First-principles data

1. Ti2O3F2 (C2/c): r2SCAN Fröhlich coupling α of the electrons 3.63, binding of the electrons' large polaron 344.4 meV, Fröhlich coupling α of the holes 3.45, binding of the holes' large polaron 330.0 meV, mean energy of the longitudinal polar phonons 91 meV, electronic permittivity behind the polarons 4.91